First-principles data

Task: estimate the r²SCAN result for TaTi3Si2Ge2 (space group Pmmm).
Answer: unit-cell volume (8 atoms) 124.2 Å³

Q: What does r²SCAN give for CdGa2ZrO6 (cadmium gallium zirconium oxide) (space group C2/c)?
A: The unit-cell volume is 920.0 Å³ and the number of formula units Z is 8.

Q: What does EAM (force field) give for Ti3Cu intermetallic (space group Immm)?
A: The unit-cell volume (8 atoms) is 130.7 Å³.

Task: estimate the PBE result for tantalum arsenide (TaAs) (space group P-62m).
Answer: unit-cell volume 121.7 Å³ and number of atoms in the cell 6

Task: estimate the MS2 result for HfMo (space group Pm-3m).
Answer: unit-cell volume 35.59 Å³, number of atoms in the cell 2 and volume per atom 17.80 Å³

Task: estimate the r²SCAN result for ScRh3O6 (space group Pca21).
Answer: unit-cell volume 424.8 Å³, number of atoms in the cell 40 and volume per atom 10.62 Å³

Task: estimate the HSE06 result for CaPtGe (space group P213).
Answer: unit-cell volume (Z = 4) 271.5 Å³ and volume per atom 22.63 Å³

Task: estimate the revPBE result for ordered Ga0.5Al0.5P (space group P3m1).
Answer: unit-cell volume 84.96 Å³ and number of atoms in the cell 4